DFT results

r²SCAN+U+rVV10 gives TlBiMn₂Cl₈ (P-1) an E_hull of 83 meV/atom, a theoretical density of 4.04 g/cm^3 and a formation energy per atom including spin-orbit coupling of -1.275 eV atom⁻¹.
r²SCAN + spin-orbit coupling gives ordered BeGeAs₀.₅P₁.₅ (C2) (remark: The undoped crystal's own electrons and holes change the coefficient by 10 μV/K or more up to 10¹⁸ per cm³ at 900 K, and the second set's often at heavier doping and lower temperature too. Those values hang on the gap, and on giving electrons and holes the same relaxation time. r2SCAN usually makes a gap too narrow. HSE06 gives these bands a gap of 1.44 eV) a σ/τ (undoped, best-conducting axis, 600 K) of 0.00039 ×10¹⁸ per Ω m s, a σ/τ (undoped, best-conducting axis, 900 K) of 0.020 ×10¹⁸ per Ω m s, an undoped electrical conductivity over relaxation time along the second principal axis at 600 K of 0.00034 ×10¹⁸ per Ω m s, an undoped electrical conductivity over relaxation time along the second principal axis at 900 K of 0.018 ×10¹⁸ per Ω m s, an undoped electrical conductivity over relaxation time along the third principal axis at 600 K of 0.00019 ×10¹⁸ per Ω m s and an undoped electrical conductivity over relaxation time along the third principal axis at 900 K of 0.011 ×10¹⁸ per Ω m s.
r²SCAN+rVV10 predicts that La₄AsN₂Te₂ (C2/m) has a Pugh's ductility index (B/G) of 1.92, a speed of longitudinal sound waves of 3.83 km/s, a vt of 2.13 km/s, a Debye sound velocity vD of 2.37 km/s, a ΘD of 234 K and a minimum lattice contribution to the thermal conductivity of 0.50 W/m·K.
r2SCAN meta-GGA gives Fe3PdAs4 (Pm) an average net Bader charge per Fe atom of 0.52 e, an average net Bader charge per Pd atom of -0.11 e and an average net Bader charge per As atom of -0.37 e.